DFT results

## SiPCl (space group P3m1, trigonal)
r2SCAN results
total spin moment per formula unit: 0.00 μB

## ZnNi3La2 (space group R-3m, rhombohedral)
r2SCAN results
total spin moment per formula unit: 0.00 μB